First-principles data

## ZnHgSeTe (#156)
SevenNet-l3i5 (machine-learned potential) results
cell volume V: 120.8 Å³
number of formula units Z: 1

## FeY2S5 (#4)
r2SCAN+rVV10 results
unit cell volume: 1508 Å³
number of atoms in the cell: 80

## SnPd7P2Te2 (#139)
DFT (r2SCAN) results
unit-cell volume (24 atoms): 445.4 Å³

## Cu3Rh2 (#166)
DFT (r2SCAN) results
conventional cell volume (hexagonal axes): 188.6 Å³
number of formula units Z: 3

## rock-salt GeS (#225)
DFT (PBEsol) results
unit cell volume: 151.9 Å³
number of atoms in the cell: 8

## Ag3CuAc4O4SeS3 (#8)
DFT (r2SCAN) results
volume of the unit cell (Z = 2): 644.6 Å³
volume per atom: 20.14 Å³

## Na4O3 (#12)
DFT (PBE) results
cell volume (Z = 2): 197.4 Å³

## ReKO4 (#141)
DFT (r2SCAN) results
unit cell volume: 463.4 Å³
number of atoms in the cell: 24

## RbNaCdTe2 (I-4m2)
DFT (r2SCAN) results
cell volume: 351.9 Å³
number of formula units Z: 2

## AlGaN2 (#8)
PET-OMAD-S (machine-learned potential) results
volume of the unit cell (16 atoms): 174.8 Å³

## Pb2SrBaO6 (#123)
DFT (PBEsol) results
volume of the unit cell (10 atoms): 154.8 Å³

## BiF3 (#165)
r2SCAN0 results
volume of the unit cell (Z = 6): 302.6 Å³

## tetragonal AuCsI3
DFT (PBE) results
volume of the unit cell: 896.8 Å³
number of atoms in the cell: 20
volume per atom: 44.84 Å³

## FeMo4Ta5 (#166)
DFT (r2SCAN) results
unit cell volume (hexagonal axes, 30 atoms): 486.0 Å³

## Rh2NbHf3 (#123)
DFT (r2SCAN) results
volume of the conventional unit cell: 108.3 Å³
number of atoms in the cell: 6
volume per atom: 18.04 Å³

## LiVPtCd (F-43m)
r2SCAN+rVV10 results
conventional cell volume (16 atoms): 236.6 Å³
volume per atom: 14.79 Å³

## PtIrW2 (#65)
DFT (PBEsol) results
unit-cell volume (Z = 2): 119.0 Å³

## SiSeS (Ima2)
r2SCAN+rVV10 results
unit-cell volume: 317.2 Å³
number of formula units Z: 4
volume per atom: 26.43 Å³

## fluorite-type PdH2
PET-OMAD-S (machine-learned potential) results
unit cell volume (12 atoms): 85.71 Å³

## W2VC2Si (Amm2)
DFT (r2SCAN) results
cell volume (12 atoms): 141.9 Å³

## Zn2La2PSbO2 (#99)
r2SCAN+SOC results
unit cell volume: 158.1 Å³
number of atoms in the cell: 8

## GaFeMg (#15)
DFT (r2SCAN) results
unit cell volume: 1104 Å³
number of atoms in the cell: 72

## InMgCa (#62)
DFT (PBE) results
cell volume V: 334.2 Å³
number of atoms in the cell: 12

## Mn4NbTi (#216)
SevenNet-0 (machine-learned potential) results
unit cell volume (24 atoms): 312.9 Å³
volume per atom: 13.04 Å³

## ScTeCl (#59)
DFT (PBE) results
unit cell volume: 194.2 Å³
number of atoms in the cell: 6

## Ti3Ge (#221)
DFT (r2SCAN) results
conventional cell volume: 63.84 Å³
number of atoms in the cell: 4

## Cs4P2O7 (#160)
DFT (r2SCAN) results
unit cell volume (hexagonal axes, Z = 3): 865.4 Å³
volume per atom: 22.19 Å³

## Ga2Sn2Bi (P4/mbm)
r2SCAN+SOC results
unit cell volume: 251.5 Å³
number of atoms in the cell: 10
volume per atom: 25.15 Å³

## AuIn2 (Fm-3m)
DFT (r2SCAN) results
conventional cell volume (12 atoms): 283.8 Å³

## B2 CoBe
DFT (PBE) results
unit cell volume: 17.40 Å³
number of atoms in the cell: 2
volume per atom: 8.702 Å³

## ZnSiN2 (#156)
DFT-LDA results
unit cell volume (Z = 1): 40.84 Å³

## PdSb3 (Im-3)
DFT (r2SCAN) results
volume of the conventional unit cell (32 atoms): 858.9 Å³